La2AgAu3 (Fmmm) / r2SCAN / plasma energy ħω_p: 4.44 eV / √⟨v_F²⟩: 5.03 ×10⁵ m/s / resistivity–mean free path product (ρλ): 13.9 ×10⁻¹⁶ Ω m² / lowest free-carrier plasma energy: 3.71 eV / ħω_p (max): 4.86 eV / ρ_0λ along the best axis: 11.8 ×10⁻¹⁶ Ω m²